{"formula": "tetragonal SnGaCuNiLa", "sg": "P4/nmm", "xc": "r²SCAN", "σ_abs/V for a small spherical nanoparticle in water at λ = 400–700 nm [μm²/μm³]": 21, "σ_abs/V for a small spherical nanoparticle in water at λ = 700–1350 nm [μm²/μm³]": 6.5}
{"formula": "tetragonal Ga4ZnAg3La2", "sg": "P-4m2", "xc": "r²SCAN", "σ_abs/V for a small spherical nanoparticle in water at λ = 400–700 nm [μm²/μm³]": 21, "σ_abs/V for a small spherical nanoparticle in water at λ = 700–1350 nm [μm²/μm³]": 6.2}